Simulation summary

Task: estimate the DFT-r2SCAN result for TaV₅ (P6₃/mmc, #194).
Answer: permittivity at 633 nm (ε1) 1.6 and permittivity at 633 nm (ε2) 43

Q: What does DFT-r2SCAN give for Ag₃Cu₃Sn₂ (R3m, #160) (at 3 GPa)?
A: The volume is 16.1 Å³/atom.

Q: What does DFT-r2SCAN give for CsTcH₂F₈ (P-1, #2)?
A: The quadrupole coupling size (Tc) is 36.9 MHz, the highest NQR line (Tc) is 6.14 MHz, the field gradient Vzz (H) is 3.41 ×10²¹ V/m², the field gradient's asymmetry (H) is 0.02, the quadrupole coupling size (H) is 0.236 MHz and the highest NQR line (H) is 0.178 MHz.

Task: estimate the DFT-r2SCAN result for SrSc₂Pd₉ (R-3m, #166).
Answer: states at the Fermi level 0.76 per eV per atom

Q: What does DFT-r2SCAN give for CuMnGeS₄ (Imma, #74)?
A: The rms displacement at 298 K (Cu, a) is 0.109 Å, the rms displacement at 298 K (Cu, b) is 0.101 Å, the rms displacement at 298 K (Cu, c) is 0.103 Å, the rms displacement at 298 K (Mn, a) is 0.084 Å, the rms displacement at 298 K (Mn, b) is 0.088 Å and the rms displacement at 298 K (Mn, c) is 0.079 Å.

Q: What does r²SCAN+rVV10 with HSE06 band edges give for the ML GaSe/Pt₃Sn(111) interface (remark: this method failed a lab check: a barrier's change between two contacts, against spectra)?
A: The electron barrier is 0.936 eV and the hole barrier is 2.05 eV.

Q: What does DFT-r2SCAN give for Pd6ZnAl3 (P21/m)?
A: The calculated band gap is 0.00 eV.

Q: What does r²SCAN+rVV10 give for ordered W₀.₅Mo₀.₅Se₀.₅S₁.₅ (P3m1, #156) (at 600 kelvin)?
A: The cubic forces at classical thermal displacements percent of harmonic is 16, the four phonon percent of heat carrying phonons scattering is 7 and the tunnelling percent of conductivity is 0.00.

Q: What does DFT-r2SCAN give for silver thioaluminate (AgAlS₂) (R3m, #160)?
A: The density is 4.48 g/cm³.
Experimentally, AgAlS2 (chalcopyrite, I-42d) has a density of 3.94 g/cm³.

Q: What does DFT-HSE06 give for ordered Sr₀.₅Ca₀.₅IrFeGe₂ (C222, #21)?
A: The magnetic moment is 0.65 μB/atom.

Q: What does phonons alone in PBEsol, at 300 K give for Sc₃GaO (Pm-3m, #221)?
A: The mean free path of electrons at 300 K is 5.6 nm.

Task: estimate the r²SCAN+rVV10 with HSE06 band edges result for substitutional thulium on the cadmium site in ordered Mg₀.₂₅Cd₀.₂₅Zn₀.₅Se (I-42m, #121) (under the most favorable growth conditions for the defect).
Answer: formation energy with Fermi level in mid gap 0.84 eV

Q: What does DFT-r2SCAN give for NdScSb (I4/mmm, #139)?
A: The bulk modulus is 70 GPa.

Q: What does DFT-r2SCAN give for TaNiPt₂ (I4/mmm, #139)?
A: The states at Fermi level with spin-orbit coupling is 0.40 per eV per atom and the cohesive energy with spin-orbit coupling is 6.28 eV/atom.

Q: What does DFT-r2SCAN give for La₄RhIn₁₂ (Im-3m, #229)?
A: The volume is 25.8 Å³/atom.

Task: estimate the DFT (LDA) result for Li₅NBr₂ (Immm, #71).
Answer: calculated band gap 2.26 eV